First-principles data

amorphous Hf70Al30 oxynitride with 32% N; r²SCAN+rVV10 (remark: a learned potential made the glass; this method failed its lab check; its conductivities tend to be low); κ_AF(600 K) 0.980 W/(m·K)